DFT results

DFT-HSE06 run on Hf2ZrVZn2Ga2 (space group C222, orthorhombic) finished: density of electronic states g(E) within roughly 0.4 eV on either side of the Fermi level = 0.462 states/eV per atom, maximum phonon frequency at Γ (simulation cell) = 239.9 1/cm, E_mix (ref. HfZrZnGa and HfVZnGa, both I-4m2) = 29.45 meV atom⁻¹
DFT-PBEsol run on Ni4ZnAl (space group C2/m, monoclinic), (100) face, film thickness 15.3 Å finished: density of electronic states g(E) within roughly 0.2 eV on either side of the Fermi level = 0.940 states/eV per atom
DFT-r2SCAN run on CrNiPt3 (space group Cmcm, orthorhombic) finished: largest magnetic moment from the spin density integrated over an atomic sphere = 2.83 μB
r2SCAN + SOC run on ErSeI (space group Pmmn, orthorhombic), mobile holes (h⁺) finished: Seebeck coefficient S at room temperature and doping concentration 1e+18 cm⁻³ = 428 uV/K, Seebeck coefficient S at room temperature and doping concentration 1e+19 cm⁻³ = 242 uV/K, Seebeck coefficient S at room temperature and doping concentration 1e+20 cm⁻³ = 130 uV/K, Seebeck coefficient S at room temperature and doping concentration 1e+21 cm⁻³ = 56 uV/K
DFT-r2SCAN run on KY3F10 (space group Fm-3m), at 300 K finished: third- to second-order force ratio F_3/F_2 in percent at classical thermal displacements = 18, percent 4-phonon contribution to τ⁻¹ of heat-carrying phonons = 11, percentage contribution of tunneling to thermal conductivity = 18
SevenNet-l3i5 (machine-learned potential) run on TaNbMo12 (space group R-3, rhombohedral), (0001) biaxial strain, ε = -0.75% finished: V/N = 16.1 Å^3/atom
EAM (force field) run on Ta4Co5 (space group I4/mmm, tetragonal) finished: compression modulus = 207 GPa
DFT-r2SCAN run on zinc-blende GaP, Vac_P-N_P complex (remark: N_P–v_P can rearrange into a lower defect; v_P can rearrange into a lower defect) finished: binding energy E_b (N_P[0] + Vac_P[3+] → (N_P-Vac_P)[3+], > 0 is attractive) = 0.15 eV, binding energy E_b (N_P[0] + Vac_P[+] → (N_P-Vac_P)[+], > 0 is attractive) = 0.11 eV, binding energy E_b (N_P[0] + Vac_P[-] → (N_P-Vac_P)[-], > 0 is attractive) = 0.21 eV